Simulation summary

compound & space group & system & method & electronic permittivity, as AMSET was given it \\
\hline
rhombohedral Mg13HgSi7 & R3, No. 146 & temperature: 300, bands: hse06, carriers: holes, doping: 19 & perturbation theory (r²SCAN) & 15.1 \\